First-principles data

Crystal & Symmetry & Case & Theory & Remark & Result \\
\hline
CaSbS2Br & C2/m & - & rev-vdW-DF2 & - & lowest zone-center optical phonon frequency (negative if imaginary) 34.31 cm-1; lattice thermal conductivity (κ$_{xx}$ + κ$_{yy}$ + κ$_{zz}$)/3 at 300 K 1.555 W/m-K; κ$_l$,avg (300 K, no isotope scattering) 1.561 W/m-K \\
B1 Ga3 N1 P3 & Cm & constrained to the Ga$_3$BNAs$_3$ lattice & DFT-r2SCAN & - & lowest zone-center optical phonon frequency (negative if imaginary) 75.41 cm-1 \\
C34H20F4O2 & P-1 & at 4.5 GPa & rVV10 & - & lowest zone-center optical phonon frequency (negative if imaginary) 70.66 cm-1 \\
BiO2 & C2/c & - & DFT (LDA) & - & lowest zone-center optical phonon frequency (negative if imaginary) 57.42 cm-1 \\
Cu1 Pd2 Pt1 & P4/mmm & constrained to the Pd$_2$PtAu lattice & DFT-HSE06 & - & lowest zone-center optical phonon frequency (negative if imaginary) 79.58 cm-1 \\
AgAsCO & P21/m & - & DFT (LDA) & - & lowest zone-center optical phonon frequency (negative if imaginary) -25.60 cm-1 \\
MgAg2GeS4 & P-42m & - & PET-OMat-S (machine-learned potential) & - & lowest zone-center optical phonon frequency (negative if imaginary) 30.36 cm-1 \\
Te1 Zr1 & P4/nmm & +2.4% biaxial strain in (001), no Poisson relaxation & r2SCAN+D3(BJ) & doubtful & lowest zone-center optical phonon frequency (negative if imaginary) 29.81 cm-1 \\
Cu2 Ge1 Hg1 Se2 Te2 & Fmm2 & (010)-plane biaxial strain: -1.6% & DFT-r2SCAN & - & lowest zone-center optical phonon frequency (negative if imaginary) 29.42 cm-1 \\
Be1 Mg1 P4 Sn2 & I$\bar{4}$2m & - & DFT-r2SCAN & - & lowest zone-center optical phonon frequency (negative if imaginary) 96.31 cm-1 \\
ordered Hf$_{0.5}$Zr$_{0.5}$O$_2$ & Pmn2$_1$ & +3% uniaxial deformation along [100], cell otherwise fixed & DFT-r2SCAN & - & lowest zone-center optical phonon frequency (negative if imaginary) 78.32 cm-1; average electronic part of the relative permittivity 5.523; polarization-averaged long-wavelength refractive index 2.350 \\
In8P7As & F-43m & - & PET-MAD-S 1.6+D3(BJ) (machine-learned potential) & - & lowest zone-center optical phonon frequency (negative if imaginary) 48.66 cm-1; lattice thermal conductivity (κ$_{xx}$ + κ$_{yy}$ + κ$_{zz}$)/3 at 300 K 39.00 W/m-K; κ$_l$,avg (300 K, no isotope scattering) 39.15 W/m-K \\